Calculated properties

I4/mmm In(101) on Fm-3m Co2FeGa(100), fit 2; r²SCAN+rVV10; work per unit area to separate the interface into two free surfaces 2.78 J m-2; closest atomic contact across the interface 2.57 Å; contact potential difference Φ(In) − Φ(Co2FeGa) -0.190 eV
CsGa(SeO4)2 (P-3); r²SCAN+SOC; magnitude of the valence-band spin splitting 0.00 meV; linear-in-k valence-band spin-splitting parameter 0.00 eV Å; conduction-band spin splitting Δc 0.00 meV; k-linear conduction-band spin-splitting coefficient 0.00 eV Å
Mg5IrAu (P4/mmm); r²SCAN; ΔEf -0.37 eV per atom
Sc3InP (Pm-3m); r²SCAN; Drude plasma frequency 2.47 eV; rms electron group velocity at EF 3.53 ×10⁵ m/s; bulk resistivity × electron mean free path 28.4 ×10⁻¹⁶ Ω m²